DFT results

With DFT-r2SCAN, we obtain for Ca3Pt2As3 (space group Cmcm) a calculated E_gap with SO coupling of 0.00 eV. With r2SCAN+rVV10, we obtain for CaLaY2Sb4 (space group P2/m) a calculated E_gap with SO coupling of 0.00 eV.